Simulation summary

## K2ReCl4F2 (I4/mmm)
r2SCAN+rVV10 results
hole mass (in the ab plane): 4.6 m_e
hole mass (along c): 2.4 m_e

## NaZn(OH)3·3H2O (P-1)
r2SCAN+rVV10 results
hole mass (at 21° from a): 2.7 m_e
hole mass (at 3° from [1−10]): 6.0 m_e